According to r2SCAN, against HSE06's band edges, O vacancy in K2Ta4O11 (space group R-3c) has a defect's deepest level, from the nearer band edge of 1.00 eV.
At the r2SCAN+rVV10, against HSE06's band edges level, the H interstitial (H_i) in Ag2SnTe2S (space group Cmc2_1, #36) shows a defect's deepest level, from the nearer band edge of 0.13 eV, a defect's donor level, below the conduction-band bottom of 0.13 eV, a defect's acceptor level, above the valence-band top of 0.49 eV and a formation energy of interstitial H⁺ at the valence-band top of 1.04 eV.
According to r2SCAN, against HSE06's band edges, Cu on Zn's site in Ag2ZnIn2S5 (space group Cm) has a defect's deepest level, from the nearer band edge of 0.52 eV, a defect's acceptor level, above the valence-band top of 0.73 eV, a defect's classical barrier to capture of 0.67 eV and a peak energy of the acceptor's emission of 0.59 eV.